First-principles data

HSE06 predicts that Cs2Ge2Se5 (P21/c) has a unit cell volume (Z = 8) of 2894 Å³.

r2SCAN+U gives VMoCl6 (R-3) a volume of the unit cell (hexagonal axes) of 535.2 Å³ and a number of atoms in the cell of 24.

Stillinger-Weber (force field) predicts that Cd3SeTe4Zn2 (Imm2, orthorhombic) has a volume of the conventional unit cell of 607.6 Å³, a number of formula units Z of 2 and a volume per atom of 30.38 Å³.

PBEsol predicts that BrCs2I5MnSr (I4mm, tetragonal) has a conventional cell volume of 835.8 Å³ and a number of atoms in the cell of 20.

PBEsol gives Al2CaGe2Sr (P-6m2, hexagonal) a cell volume of 139.3 Å³ and a number of formula units Z of 1.

PBEsol gives HfO6Sr2Ti (I4/m, tetragonal) a conventional cell volume of 252.2 Å³ and a number of atoms in the cell of 20.

r2SCAN predicts that Ga2HfO2Ti5 (Amm2, orthorhombic) has a conventional cell volume (20 atoms) of 277.8 Å³ and a volume per atom of 13.89 Å³.

r2SCAN predicts that V2Ga (Pnma) has a unit-cell volume (12 atoms) of 168.1 Å³.

r2SCAN gives CdCl4Na2 (Cmmm, orthorhombic) a unit cell volume (14 atoms) of 350.0 Å³.

r2SCAN gives B2 HgLa a volume of the unit cell (Z = 1) of 59.36 Å³.

r2SCAN+rVV10 gives AlCl6Cs2Li (P-3m1, trigonal) a cell volume of 261.3 Å³ and a number of atoms in the cell of 10.

PBEsol predicts that C3Ge6Si5 (Cm, monoclinic) has a unit-cell volume of 465.6 Å³, a number of formula units Z of 2 and a volume per atom of 16.63 Å³.

PBEsol gives BiLaNa2Te4 (P2/m, monoclinic) a unit cell volume (Z = 1) of 262.6 Å³.

PET-OMat-S (machine-learned potential) gives Ca2PtLi (Cm) a volume of the unit cell (Z = 2) of 221.7 Å³.

SevenNet-0 (machine-learned potential) gives Ni2PdPt (P4/mmm, tetragonal) a cell volume V (Z = 1) of 53.45 Å³.

r2SCAN gives IrSi2 (Fm-3m) a volume of the unit cell (Z = 4) of 183.0 Å³.

r2SCAN+rVV10 predicts that MgBe2Br6 (C2/c) has a unit-cell volume of 965.5 Å³, a number of formula units Z of 4 and a volume per atom of 26.82 Å³.

r2SCAN+rVV10 gives NaPd2In3 (P6/mmm) a unit-cell volume (Z = 1) of 133.6 Å³ and a volume per atom of 22.26 Å³.

HSE12s predicts that Bi2ScV2Zr (I4mm, tetragonal) has a volume of the conventional unit cell of 243.7 Å³ and a number of formula units Z of 2.

MS-B86bl gives Fe5Nb4Sc (P4/mmm, tetragonal) a cell volume (10 atoms) of 144.5 Å³.

CHGNet 0.3.0 (machine-learned potential) gives Ti (Fm-3m, cubic) a unit cell volume (4 atoms) of 69.72 Å³.

PBEsol gives Hg4MgSe5 (I-4m2, tetragonal) a volume of the unit cell of 568.4 Å³ and a number of formula units Z of 2.

r2SCAN+U gives FeMnO3 (C2/m, monoclinic) a unit-cell volume of 226.0 Å³ and a number of atoms in the cell of 20.

LDA predicts that GeTe (P21, monoclinic) has a unit cell volume of 115.6 Å³ and a number of formula units Z of 2.

r2SCAN gives Mo2Ir2B (P63/mmc) a volume of the conventional unit cell (10 atoms) of 132.7 Å³.

LDA gives Cr2Pd3Pt3 (Fmmm) a conventional cell volume of 443.1 Å³ and a number of atoms in the cell of 32.

PBE predicts that Ge3Si (P2/m, monoclinic) has a unit cell volume of 182.8 Å³, a number of formula units Z of 2 and a volume per atom of 22.85 Å³.

r2SCAN predicts that Gd2MgO4 (Cmce, orthorhombic) has a cell volume V of 371.8 Å³, a number of atoms in the cell of 28 and a volume per atom of 13.28 Å³.

rev-vdW-DF2 predicts that GaSe (C2/m, monoclinic) has a unit cell volume (8 atoms) of 199.1 Å³ and a volume per atom of 24.89 Å³.

PBEsol predicts that Co2Fe4NiPd (Pmma, orthorhombic) has a conventional cell volume (16 atoms) of 182.6 Å³ and a volume per atom of 11.42 Å³.

PBEsol predicts that AgBeF4Na (P63, hexagonal) has a cell volume (Z = 2) of 186.7 Å³ and a volume per atom of 13.34 Å³.

vdW-DF3-opt2 gives α-KHF2 (I4/mcm) a unit cell volume (Z = 4) of 212.3 Å³.